Formula & Symmetry & Functional & Remark & Result \\
\hline
tetragonal Hg$_{2}$SeTe & P-4m2 & PBEsol & doubtful & unit cell volume 127.0 Å³; number of formula units Z 1 \\
monoclinic Ag$_{2}$ZnIn$_{2}$S$_{5}$ & Cm & r2SCAN & - & conventional cell volume 469.4 Å³; number of atoms in the cell 20 \\
tetragonal SrRu$_{2}$P$_{2}$ & I4/mmm & PBE & - & volume of the unit cell 186.0 Å³; number of atoms in the cell 10 \\
monoclinic KTlS & P2$_{1}$/m & LDA & - & unit cell volume (Z = 2) 173.7 Å³ \\
NaTl-type LiZn & Fd-3m & PBEsol & - & cell volume 222.4 Å³; number of formula units Z 8 \\
cubic Sr$_{3}$CaSe$_{4}$ & Pm-3m & PBEsol & - & unit cell volume 229.6 Å³; number of formula units Z 1 \\
Mo2TiCrN4 & P2/m & r2SCAN & - & volume of the unit cell 76.90 Å³; number of atoms in the cell 8 \\
trigonal YAgAu$_{2}$Ga$_{2}$ & P-3m1 & r2SCAN & - & cell volume (Z = 1) 114.4 Å³ \\